Calculated properties

## Mg₂Zn₃STe₄ [R3m]
GGA-PBEsol results
unit cell volume (hexagonal axes): 842.9 Å³
number of formula units Z: 3

## K₆BaBr₈ [Fm3̄m]
r2SCAN+rVV10 results
unit cell volume: 2272 Å³
number of atoms in the cell: 60